Formula & Space group & Functional & Remark & Formation energy from the elements [eV per atom] \\
\hline
tetragonal AlAuTe$_2$ & I-42d & HSE06+D3 & - & -0.29 \\
tetragonal Ni$_4$MgAs$_2$ & P4$_2$/mnm & DFT-r2SCAN & - & -0.32 \\
MgTa3Ru4 & Pmmm & DFT-r2SCAN & - & -0.45 \\
triclinic C$_9$H$_{18}$F$_3$O$_3$STe$_2$ & P-1 & r2SCAN+rVV10 & - & -0.46 \\
triclinic MgSr$_6$Te$_8$O$_{22}$ & P1 & DFT-r2SCAN & - & -1.93 \\
orthorhombic In$_4$MnLa & Pmma & DFT-r2SCAN & - & -0.34 \\
tetragonal Bi$_4$PtRh$_3$Sr$_2$ & P-4m2 & r2SCAN+rVV10 & - & -0.49 \\
tetragonal LiBSe$_2$ & I-42d & DFT-HSE06 & - & -0.66 \\
orthorhombic Ba$_3$C$_2$N$_4$ & Immm & DFT-r2SCAN & - & -0.80 \\
hexagonal Ca$_3$KN$_{12}$ & P6/mmm & DFT-r2SCAN & - & -0.40 \\
tetragonal SnAg$_2$CaS$_4$ & I-42m & r2SCAN+rVV10 & - & -0.79 \\
cubic In$_2$CdS$_4$ & Fd-3m & BEEF-vdW & - & -0.62 \\
Ti4Ni2Ga5 & P2/m & DFT-r2SCAN & - & -0.49 \\
orthorhombic CoTaTi$_4$ & Cmmm & DFT-r2SCAN & - & -0.04 \\
monoclinic CuGeS$_3$ & P2$_1$/m & vdW-DF-C09 & doubtful: it includes the strain energy of another functional's geometry & -0.30 \\
CsNpO2(CO3) & P63/mmc & DFT-r2SCAN & - & -2.55 \\
monoclinic VBi$_{25}$O$_{40}$ & C2 & DFT-r2SCAN & - & -1.36 \\
cubic Na$_3$SbS$_4$ & - & DFT-HSE06 & - & -0.84 \\
monoclinic Pt$_8$Y$_8$O$_{27}$ & Cm & DFT-r2SCAN & - & -2.23 \\
monoclinic ZnMg$_3$Hg$_2$S$_6$ & Cm & DFT-r2SCAN & - & -1.06 \\
MgAl2B6 & P6/mmm & PET-OMAD-S (machine-learned potential) & - & -0.10 \\
orthorhombic Nb$_2$ScB$_4$ & Immm & r2SCAN+rVV10+SOC & - & -0.89 \\
tetragonal Cu$_2$Au$_2$La & I4/mmm & AM05 & - & -0.25 \\
monoclinic AuCo$_3$O$_6$ & C2/m & r2SCAN+U & - & -0.85 \\